Computed values

formula, symmetry, method, result
La8RuAg2, C2/m, r2SCAN, cell volume V (Z = 2) 693.9 Å³
rutile CrO2, P42/mnm, MACE-MPA-0 (machine-learned potential), cell volume V (Z = 2) 60.44 Å³; volume per atom 10.07 Å³
trigonal tellurium, P3_121, PBEsol, cell volume V 96.08 Å³; number of atoms in the cell 3; volume per atom 32.03 Å³
YMg2Cu2, I4/mmm, r2SCAN, cell volume V (Z = 2) 194.6 Å³; volume per atom 19.46 Å³
LiSnAs, R-3m, r2SCAN+rVV10, cell volume V (hexagonal axes) 394.9 Å³; number of atoms in the cell 18
LaScSe3, Pnma, r2SCAN, cell volume V (20 atoms) 519.1 Å³
lithium bismuthide, P6_3/mmc, MS2, cell volume V 163.0 Å³; number of atoms in the cell 8
RbK2Ag3As2, R-3m, r2SCAN+rVV10, "cell volume V (hexagonal axes, Z = 3) 656.9 Å³; volume per atom 27.37 Å³"